As measured, F1 Mg2 N1 (I41/amd) has a density of 3.07 g/cm³ (tetragonal, X-ray density, powder X-ray diffraction). When F1 Mg2 N1 in I4_1/amd is calculated with HSE06, the computed least direct gap is 3.68 eV, the density is 3.10 g/cm³ and the energy above competing phases is 6 meV/atom. When Bi1 Sr1 in P6_3/mmc is calculated with r2SCAN+rVV10, the states at the Fermi level is 0.28 per eV per atom. When ZnMnTi2O6 in R3 is calculated with r2SCAN+U, the density is 4.92 g/cm³ and the energy above competing phases is 41 meV/atom. When Al3 Li1 N4 Sr1 in P-1 is calculated with PBE, the energy of formation is -1.14 eV per atom. When electrons in Li2Nb4O11 in C2/c is calculated with HSE06 + spin-orbit coupling, the Seebeck coefficient at 600 K (doping 1e+18 per cm³) is -702 μV/K, the Seebeck coefficient at 600 K (doping 1e+19 per cm³) is -503 μV/K, the Seebeck coefficient at 600 K (doping 1e+20 per cm³) is -306 μV/K and the Seebeck coefficient at 600 K (doping 1e+21 per cm³) is -113 μV/K. When P2 S6 Th1 in P4_2/m is calculated with r2SCAN+rVV10, the net moment is 0.00 μB per atom. When Zr on La's site in β-La2WO6 in P212121 (site 4a at 0.07 0.08 0.92, in the growth that favours it most) is calculated with r2SCAN with HSE06 band edges (remark: further charges may be stable), the formation energy with Fermi level at valence band top (charge +2) is -3.73 eV, the formation energy with Fermi level at valence band top (charge +1) is -2.67 eV and the formation energy with Fermi level at valence band top (charge 0) is 1.08 eV. When Cr3 Cs1 O8 in Pnma is calculated with r2SCAN+U, the energy of formation is -1.96 eV per atom. When Ca1 Fe1 O1 Se1 in Cmc2_1 is calculated with r²SCAN, the shear modulus is 31.1 GPa, the Young's modulus is 80.5 GPa, the Poisson ratio is 0.29, the density is 4.22 g/cm³, the hydrostatic bulk modulus is 63.8 GPa and the universal anisotropy index is 0.79. When Cu1 In2 Pd5 in I4/mmm is calculated with BEEF-vdW, the volume is 16.6 Å³ per atom. We ran r²SCAN on Al1 Cu1 S4 Ti1 in Imma and found that its states at the Fermi level is 0.036 per eV per atom. When Au2 Ga3 Mg8 in Cmmm is calculated with r²SCAN, the volume is 20.9 Å³ per atom.